Task: estimate the HSE result for C₁₈H₃₂CuN₂O₈P₂ (space group P1̄).
Answer: calculated band gap 3.70 eV

Q: What does HSE give for Mg8Fe2O11 (space group C222)?
A: The calculated band gap is 3.29 eV.

Q: What does HSE give for BaEu₂PdO₅ (space group P4/mbm)?
A: The calculated band gap is 2.32 eV.

Task: estimate the HSE result for BaZnCo₂F₈ (space group P1̄).
Answer: calculated band gap 4.70 eV

Task: estimate the r²SCAN result for Sc₂MgGaN (space group P4/mmm).
Answer: calculated band gap 0.00 eV

Q: What does r²SCAN+U give for HfV₂O₅ (space group Cc)?
A: The calculated band gap is 1.33 eV.

Q: What does HISS give for BeZn3Se4 (space group P-43m)?
A: The calculated band gap is 3.45 eV.

Q: What does HSE give for Rb2Tl3OsO6 (space group C2/m)?
A: The calculated band gap is 0.28 eV.

Q: What does HSE give for Ca₃P₂ (space group P3̄m1)?
A: The calculated band gap is 2.06 eV.

Task: estimate the HISS result for GaSc₄N₅ (space group I4̄).
Answer: calculated band gap 4.49 eV

Task: estimate the HSE result for SrMg₂AsBi (space group P3m1).
Answer: calculated band gap 1.10 eV

Q: What does HSE give for KCaAsO₄ (space group R3̄)?
A: The calculated band gap is 5.81 eV.